PBEsol gives Zn2Cd4TeS5 [#5] a unit-cell volume (24 atoms) of 578.2 Å³ and a volume per atom of 24.09 Å³.
HSE06 gives Ba3Ge2Te6 [#167] a unit-cell volume (hexagonal axes, 66 atoms) of 2666 Å³.
r2SCAN+U predicts that copper nickel chromium oxide (CuNi2CrO6) [#1] has a unit-cell volume (Z = 8) of 849.6 Å³.
PBE predicts that cubic perovskite calcium zirconate has a unit-cell volume (5 atoms) of 70.86 Å³ and a volume per atom of 14.17 Å³.